According to r2SCAN+rVV10, Mg1 Te3 Zr1 (P2₁/m, #11) has a ΔHf of -1.0 eV atom⁻¹.
At the r2SCAN+rVV10 level, the polar orthorhombic hafnia-structured HfO₂(210)/Os(0001) interface (remark: this method failed a lab check: a work of adhesion's change between two substrates) shows an ideal work of separation of 1.99 J/m2, an effective work of adhesion min(W_sep, 2γ_metal) of 1.99 J/m2 and a Young contact angle θY of 117 degrees.
At the r2SCAN meta-GGA level, La2Rh2CuGe3 (Amm2) shows a ρ × λ (worst axis) of 23.7 ×10⁻¹⁶ Ω m².
At the r2SCAN+rVV10 level, Ag1 Ge1 Mg2 Pd1 Sb1 (Pmm2, #25) shows a V/N of 20 Å^3/atom.
According to r2SCAN meta-GGA, Mg5 Sn2 (Cmcm, #63) has a ρ × λ (worst axis) of 47.8 ×10⁻¹⁶ Ω m².
At the HSE06 with spin–orbit coupling level, electrons in the conduction band of Cu2 Ga1 In1 Se2 Te2 (C2, #5) shows a peak thermoelectric power factor per relaxation time at 300 K for a thermopower magnitude of 100 μV/K or more of 1.2 ×10¹⁰ W/(m K² s), a peak thermoelectric power factor per relaxation time at 600 K for a thermopower magnitude of 100 μV/K or more of 3.3 ×10¹⁰ W/(m K² s) and a peak thermoelectric power factor per relaxation time at 900 K for a thermopower magnitude of 100 μV/K or more of 16 ×10¹⁰ W/(m K² s).
At the mBEEF level, Ga1 O8 V3 (Cm, #8) ([010] axis strained by -3.6%, remaining dimensions unchanged) shows a highest spin magnetic moment among all atomic sites of 1.003 Bohr magnetons.
At the PET-OMAD-S (machine-learned potential) level, Sb2 Y1 Zr1 (R3̄m, #166) shows a bulk elastic modulus of 83 GPa.
At the PET-OMAD-S (machine-learned potential) level, tantalum monoarsenide (Fm3̄m, #225) shows a V/N of 18 Å^3/atom.
At the r2SCAN meta-GGA level, the (100) face of Al1 Os1 (Pm3̄m, #221) (terminated by a half-occupied layer of Al, with Os beneath) shows an electron work function of 4.1 eV.
According to SCAN, Al6 Ti1 W2 (C222, #21) (at p = 6 GPa) has a density of states within about 0.2 eV of the Fermi energy of 0.758 states/eV per atom.
According to r2SCAN meta-GGA, Al1 Fe5 Mn2 (I4/mmm, #139) has a V/N of 12 Å^3/atom.
At the r2SCAN meta-GGA level, As4 Ca2 Cu1 Pt3 (P4̄m2, #115) shows an interband imaginary permittivity ε″ at 3 eV of 8.7 and an interband imaginary permittivity ε″ at 5 eV of 7.2.
At the r2SCAN+D4 level, the (0001) face of As1 Br2 Hf4 N4 (R3̄m, #166) shows an E_surf of 0.1 J/m2.
At the PBEsol+DMFT level, MnPtNi4 (P2/m) shows a largest paramagnetic-state d-shell local moment at long times of 3.688 Bohr magnetons and a highest instantaneous on-site magnetic moment of the d electrons of 3.827 Bohr magnetons.
At the r2SCAN meta-GGA level, Li2 Mg2 O11 Si4 (P1̄, #2) shows a F_vib(50 K) of 91 meV per atom, a F_vib(100 K) of 91 meV per atom, a F_vib(200 K) of 84 meV per atom, a F_vib(298 K) of 73 meV per atom, a F_vib(600 K) of 4 meV per atom and a F_vib(1000 K) of -137 meV per atom.
In experiments on undoped Li2O (Fm-3m), the band gap is 8.0 eV (single crystal). According to HSE06 hybrid DFT, manganese at the lithium position in dilithium oxide (Fm3̄m, #225) (1 in every 32 substituted) (remark: doubtful: the moment doesn't fit the electron count, so bands are partly filled on this k-mesh) has a calculated widest band gap in the vicinity of the Fermi level of 5.125 eV, a calculated highest occupied to lowest unoccupied eigenvalue gap of 0.000 eV, a total spin moment per cell of 5.25 Bohr magnetons and a highest spin magnetic moment among all atomic sites of 4.401 Bohr magnetons.
According to a hydrogen-like model (on r2SCAN+rVV10's band mass), fluorine at the oxygen position in tetragonal strontium hafnium oxide (remark: a hydrogen-like estimate) has a deepest defect level from the nearest band edge (HSE06) of 0.01 eV and an impurity donor depth below the bottom of the conduction band with the HSE06 hybrid functional of 0.01 eV.
According to r2SCAN meta-GGA, In4 Ir1 Pd2 (I4/mmm, #139) (remark: metallic, and in good metals electrons carry most of the heat) has a Pugh ratio (K/G) of 4.08, a longitudinal wave velocity of 3.99 km/s, a transverse speed of sound of 1.72 km/s, a mean sound velocity vm of 1.94 km/s, a Debye temperature (ΘD) of 216 K and a theoretical minimum κL of 0.58 W/(m K).
According to MACE-MPA-0 (machine-learned potential), YCoNi3Sn6 (Cm) (-1% biaxial strain in the (001) plane) has a V/N of 19 Å^3/atom.
At the r2SCAN meta-GGA level, Cs2 H6 Mg1 Mn1 (P3̄m1, #164) shows an electron effective mass of 1.70 m0.
At the PBE+D3 level, Heusler Ni₂VSn (Fm3̄m, #225) (remark: in its own antiferromagnetic order) shows a magnetic moment of 0.0 μB per atom.
According to r2SCAN meta-GGA, Ag3 Al6 Ga2 (R3̄m, #166) has an electric field gradient Vzz at Ga of -4.96 ×10²¹ V/m², a quadrupole asymmetry parameter for gallium of 0.00, a Ga NQCC (absolute value) of 20.5 MHz and a highest zero-field quadrupole resonance frequency of the Ga nuclei of 10.3 MHz.
At the r2SCAN meta-GGA level, Ti4PdAg (P4/mmm) shows an interband imaginary permittivity ε″ at 3 eV of 13 and an interband imaginary permittivity ε″ at 5 eV of 6.8.